ScTa2Co9 (R-3m) by r2SCAN -> energy above hull 49 meV/atom, cohesive energy 5.30 eV/atom, states at Fermi level 1.03 per eV per atom, unenhanced Sommerfeld coefficient 29.2 mJ/(mol K²), density 10.15 g/cm³, formation energy with spin-orbit coupling -0.091 eV/atom
LaMo6Se4S4 (P1, No. 1) by r2SCAN -> energy above hull 6 meV/atom, cohesive energy 4.99 eV/atom, states at Fermi level 0.52 per eV per atom, unenhanced Sommerfeld coefficient 18.4 mJ/(mol K²), density 6.38 g/cm³
Hg2TaF6 (Cmmm) by r²SCAN+rVV10 -> energy above hull 0.0 meV/atom, cohesive energy 4.37 eV/atom, states at Fermi level 0.05 per eV per atom, unenhanced Sommerfeld coefficient 0.99 mJ/(mol K²), density 7.83 g/cm³, formation energy with spin-orbit coupling -2.670 eV/atom
tin bismuth antimonide (Sn4BiSb5) (I4/mmm, No. 139) by r²SCAN+rVV10 -> energy above hull 21 meV/atom, cohesive energy 3.03 eV/atom, states at Fermi level 0.43 per eV per atom, unenhanced Sommerfeld coefficient 10.1 mJ/(mol K²), density 7.38 g/cm³, formation energy with spin-orbit coupling 0.017 eV/atom
Hf-Zr-Al compound HfZr2Al2 (P4/mbm, No. 127) by r2SCAN -> energy above hull 46 meV/atom, cohesive energy 5.41 eV/atom, states at Fermi level 0.96 per eV per atom, unenhanced Sommerfeld coefficient 11.30 mJ/(mol K²), density 6.80 g/cm³, formation energy with spin-orbit coupling -0.422 eV/atom
La3Ge2Cl (Immm, No. 71) by r2SCAN -> energy above hull 0.0 meV/atom, cohesive energy 4.89 eV/atom, states at Fermi level 0.18 per eV per atom, unenhanced Sommerfeld coefficient 2.64 mJ/(mol K²), density 5.56 g/cm³
Ca-Y-Mg compound CaY3Mg8 (P3m1, No. 156) by r2SCAN -> energy above hull 7 meV/atom, cohesive energy 2.45 eV/atom, states at Fermi level 0.76 per eV per atom, unenhanced Sommerfeld coefficient 21.6 mJ/(mol K²), density 2.61 g/cm³
Sc12Co6Rh (Im-3) by r2SCAN -> energy above hull 109 meV/atom, cohesive energy 4.52 eV/atom, states at Fermi level 0.72 per eV per atom, unenhanced Sommerfeld coefficient 32.1 mJ/(mol K²), density 4.73 g/cm³
Ba-Pt compound BaPt5 (P6/mmm, No. 191) by r2SCAN -> energy above hull 0.0 meV/atom, cohesive energy 5.64 eV/atom, states at Fermi level 0.50 per eV per atom, unenhanced Sommerfeld coefficient 7.08 mJ/(mol K²), density 15.9 g/cm³, formation energy with spin-orbit coupling -0.534 eV/atom [experiment: density 16.21 g/cm³ (CaCu5 type, X-ray density, X-ray powder diffraction)]
Sc4MgRh3 (P4/mmm) by r2SCAN -> energy above hull 64 meV/atom, cohesive energy 5.02 eV/atom, states at Fermi level 0.70 per eV per atom, unenhanced Sommerfeld coefficient 13.28 mJ/(mol K²), density 6.01 g/cm³
Sr-Ca-Mg-Pd compound SrCa2MgPd (P4/mmm, No. 123) by r2SCAN -> energy above hull 86 meV/atom, cohesive energy 2.64 eV/atom, states at Fermi level 0.57 per eV per atom, unenhanced Sommerfeld coefficient 6.70 mJ/(mol K²), density 2.94 g/cm³
Pt-Ag compound PtAg3 (C2/m, No. 12) by r2SCAN -> energy above hull 19 meV/atom, cohesive energy 3.60 eV/atom, states at Fermi level 0.32 per eV per atom, unenhanced Sommerfeld coefficient 3.00 mJ/(mol K²), density 12.95 g/cm³, formation energy with spin-orbit coupling -0.011 eV/atom
dinickel silicide (Ni2Si) (Pmmn, No. 59) by r2SCAN -> energy above hull 51 meV/atom, cohesive energy 5.14 eV/atom, states at Fermi level 0.36 per eV per atom, unenhanced Sommerfeld coefficient 2.52 mJ/(mol K²), density 7.47 g/cm³ [experiment: Ni2Si (Pnma): density 7.2 g/cm³ (290 K)]
La-Ir-In compound La2Ir2In3 (C2/m, No. 12) by r2SCAN -> energy above hull 52 meV/atom, cohesive energy 4.87 eV/atom, states at Fermi level 0.55 per eV per atom, unenhanced Sommerfeld coefficient 9.10 mJ/(mol K²), density 10.16 g/cm³, formation energy with spin-orbit coupling -0.673 eV/atom
ThCr2Si2-type BaRh2As2 by r2SCAN -> energy above hull 0.0 meV/atom, cohesive energy 4.67 eV/atom, states at Fermi level 0.65 per eV per atom, unenhanced Sommerfeld coefficient 7.70 mJ/(mol K²), density 7.65 g/cm³
scandium zirconium sulfide (ScZrS3) (P-6c2, No. 188) by r2SCAN -> energy above hull 83 meV/atom, cohesive energy 5.67 eV/atom, states at Fermi level 0.22 per eV per atom, unenhanced Sommerfeld coefficient 2.60 mJ/(mol K²), density 3.51 g/cm³
lanthanum iron boride (La3Fe7B2) (R-3m, No. 166) by r2SCAN -> energy above hull 171 meV/atom, cohesive energy 4.69 eV/atom, states at Fermi level 0.59 per eV per atom, unenhanced Sommerfeld coefficient 16.7 mJ/(mol K²), density 7.45 g/cm³
Sc3PS2 (P-3m1, No. 164) by r2SCAN -> energy above hull 14 meV/atom, cohesive energy 5.57 eV/atom, states at Fermi level 0.44 per eV per atom, unenhanced Sommerfeld coefficient 6.24 mJ/(mol K²), density 3.52 g/cm³
V3Cr3Mn2 (Pmmm) by r2SCAN -> energy above hull 21 meV/atom, cohesive energy 3.96 eV/atom, states at Fermi level 0.49 per eV per atom, unenhanced Sommerfeld coefficient 9.20 mJ/(mol K²), density 6.70 g/cm³
Ta-Nb compound TaNb10 (C2/m, No. 12) by r2SCAN -> energy above hull 0.0 meV/atom, cohesive energy 6.57 eV/atom, states at Fermi level 1.38 per eV per atom, unenhanced Sommerfeld coefficient 35.9 mJ/(mol K²), density 9.30 g/cm³, formation energy with spin-orbit coupling -0.002 eV/atom
hafnium selenide (Hf2Se3) (R-3, No. 148) by r2SCAN -> energy above hull 33 meV/atom, cohesive energy 5.49 eV/atom, states at Fermi level 0.35 per eV per atom, unenhanced Sommerfeld coefficient 4.10 mJ/(mol K²), density 8.60 g/cm³, formation energy with spin-orbit coupling -1.429 eV/atom
Fe-Al compound Fe2Al9 (P21/c, No. 14) by r2SCAN -> energy above hull 35 meV/atom, cohesive energy 3.92 eV/atom, states at Fermi level 0.31 per eV per atom, unenhanced Sommerfeld coefficient 7.9 mJ/(mol K²), density 3.57 g/cm³
Zr5CSb3 (P63/mcm, No. 193) by r2SCAN -> energy above hull 0.0 meV/atom, cohesive energy 5.74 eV/atom, states at Fermi level 0.69 per eV per atom, unenhanced Sommerfeld coefficient 14.76 mJ/(mol K²), density 7.70 g/cm³, formation energy with spin-orbit coupling -0.882 eV/atom
LaFeGe (P4/nmm) by r2SCAN -> energy above hull 147 meV/atom, cohesive energy 4.64 eV/atom, states at Fermi level 0.66 per eV per atom, unenhanced Sommerfeld coefficient 4.71 mJ/(mol K²), density 6.87 g/cm³